{"compound": "cesium gadolinium chromium sulfide (CsGdCrS3)", "space_group": "Cmcm", "method": "r²SCAN+rVV10", "E_hull [meV atom⁻¹]": 64, "cohesive energy of the solid [eV/atom]": 4.68, "ρ [g/cm^3]": 4.43}